According to r²SCAN, barium gold aluminum germanide (BaAu4Al8Ge) [P4mm, no. 99] has an intraband plasma frequency of 4.39 eV, an RMS Fermi velocity of 7.45 ×10⁵ m/s, a ρ0 × λ of 20.1 ×10⁻¹⁶ Ω m², a lowest plasma frequency ωp of 1.97 eV, a Drude plasma energy (maximum over directions) of 5.19 eV and a resistivity × MFP along the best axis of 14.5 ×10⁻¹⁶ Ω m².
At the r²SCAN level, magnesium palladium arsenide (MgPd2As) [Pnma, no. 62] shows an intraband plasma frequency of 2.78 eV, an RMS Fermi velocity of 4.27 ×10⁵ m/s, a ρ0 × λ of 29.0 ×10⁻¹⁶ Ω m², a lowest plasma frequency ωp of 2.15 eV, a Drude plasma energy (maximum over directions) of 3.30 eV and a resistivity × MFP along the best axis of 20.2 ×10⁻¹⁶ Ω m².